Simulation summary

According to r2SCAN, HfAgB [P-3m1] has a distance between nearest boron atoms of 1.81 Å, a shortest Hf–B distance of 2.47 Å and a distance between nearest silver atoms of 2.90 Å.
According to r2SCAN, MgCu2Zn2 [R-3m] has a distance between nearest copper atoms of 2.42 Å, a shortest Cu–Zn distance of 2.54 Å and a shortest Mg–Cu distance of 2.64 Å.
According to r²SCAN+rVV10, trigonal CsCaNdBr6 (cesium calcium neodymium bromide) [No. 163] has a shortest Ca–Br distance of 2.89 Å, a shortest Nd–Br distance of 2.90 Å and a shortest Cs–Br distance of 3.56 Å.
According to r2SCAN, orthorhombic As1 Hg1 Na1 O4 [No. 63] has a shortest As–O distance of 1.68 Å, a shortest Hg–O distance of 2.08 Å and a shortest Na–O distance of 2.37 Å.
According to r²SCAN+rVV10, monoclinic K3PmHo2S6 (potassium promethium holmium sulfide) [No. 12] has a shortest Ho–S distance of 2.75 Å, a shortest Pm–S distance of 2.82 Å and a shortest K–S distance of 3.13 Å.
According to r2SCAN, tetragonal Na2SrZrF8 (sodium strontium zirconium fluoride) [No. 82] has a shortest Zr–F distance of 2.11 Å, a shortest Na–F distance of 2.18 Å and a shortest Sr–F distance of 2.44 Å.
According to r2SCAN, monoclinic Br1 Cu3 Se2 [No. 9] has a shortest Cu–Se distance of 2.32 Å and a shortest Cu–Br distance of 2.49 Å.
According to r2SCAN, monoclinic Ni2Pt6Ge (nickel platinum germanide) [No. 12] has a shortest Pt–Ge distance of 2.51 Å and a shortest Ni–Pt distance of 2.59 Å.
According to r2SCAN, tetragonal Pt2CuIn intermetallic [No. 123] has a shortest Pt–Cu distance of 2.77 Å and a shortest Pt–In distance of 2.77 Å.
At the r²SCAN+rVV10 level, tetragonal CsBaPaS4 (cesium barium protactinium sulfide) [No. 107] shows a shortest Pa–S distance of 2.56 Å, a shortest Ba–S distance of 3.21 Å and a shortest Cs–S distance of 3.26 Å.
At the r²SCAN+U level, ZnFe2F6 [P42/mnm] shows a shortest Zn–F distance of 1.99 Å and a shortest Fe–F distance of 2.01 Å.
At the r2SCAN level, Hf8MoPt2 [C2/m] shows a shortest Hf–Pt distance of 2.60 Å and a shortest Hf–Mo distance of 2.64 Å.
According to r2SCAN, monoclinic AgAuSe2 (silver gold selenide) [No. 12] has a shortest Au–Se distance of 2.51 Å and a shortest Ag–Se distance of 2.56 Å.
At the r²SCAN+rVV10 level, triclinic I5 Ir1 Te8 [No. 2] shows a shortest Ir–Te distance of 2.67 Å, a distance between nearest tellurium atoms of 2.81 Å and a shortest Te–I distance of 2.88 Å.
At the r²SCAN+rVV10 level, monoclinic MgSn5Br12 (magnesium tin bromide) [No. 12] shows a shortest Mg–Br distance of 2.70 Å and a shortest Sn–Br distance of 2.96 Å.
According to r2SCAN, hexagonal lithium zinc antimonide [No. 186] has a shortest Zn–Sb distance of 2.69 Å and a shortest Li–Zn distance of 2.82 Å.
At the r2SCAN level, Cs2BaPu2O7 [I4/mmm] shows a shortest Pu–O distance of 1.96 Å, a shortest Ba–O distance of 2.94 Å and a shortest Cs–O distance of 3.12 Å.
At the r²SCAN+rVV10 level, tetragonal AgAl2Se4 (silver aluminum selenide) [No. 82] shows a shortest Al–Se distance of 2.38 Å and a shortest Ag–Se distance of 2.61 Å.
According to r²SCAN+rVV10, monoclinic Na2CaCeBr8 (sodium calcium cerium bromide) [No. 10] has a shortest Ca–Br distance of 2.77 Å, a shortest Ce–Br distance of 2.77 Å and a shortest Na–Br distance of 2.81 Å.
According to r²SCAN+rVV10, C12H13Fe2NO6S2 [P-1] has a shortest H–C distance of 1.09 Å, a shortest C–O distance of 1.15 Å, a shortest N–C distance of 1.43 Å, a shortest Fe–C distance of 1.75 Å and a shortest C–S distance of 1.84 Å.
At the r²SCAN+rVV10 level, Na2HgIn2Cl6 [C2/m] shows a shortest In–Cl distance of 2.45 Å, a shortest Na–Cl distance of 2.74 Å and a shortest Hg–In distance of 3.52 Å.
According to r²SCAN+rVV10, C4H8CdF4MoN2O4 [P3221] has a shortest H–O distance of 0.97 Å, a shortest H–C distance of 1.08 Å, a shortest N–C distance of 1.33 Å, a shortest Mo–O distance of 1.71 Å, a shortest H–F distance of 1.76 Å and a shortest Cd–O distance of 2.27 Å.
At the r2SCAN level, Ac3AuO6 [P2/m] shows a shortest Au–O distance of 2.02 Å and a shortest Ac–O distance of 2.42 Å.
At the r²SCAN+rVV10 level, triclinic C13H11ClO4 [No. 2] shows a shortest C–H distance of 1.08 Å, a shortest C–O distance of 1.20 Å, a distance between nearest carbon atoms of 1.36 Å and a shortest C–Cl distance of 1.84 Å.